| Formula | Symmetry | Functional | Result |
|---|---|---|---|
| NaBiTe2 | R-3m | BEEF-vdW | volume of the conventional unit cell (hexagonal axes, 12 atoms) 408.5 Å³ |
| InN2Sc | #166 | optB86b-vdW | volume of the conventional unit cell (hexagonal axes) 144.7 Å³; number of formula units Z 3; volume per atom 12.06 Å³ |
| Au3Pt2 | #166 | OFR2 | volume of the conventional unit cell (hexagonal axes) 243.7 Å³; number of atoms in the cell 15; volume per atom 16.25 Å³ |
| AuNi9Si2 | #123 | PBEsol | volume of the conventional unit cell (12 atoms) 131.2 Å³; volume per atom 10.93 Å³ |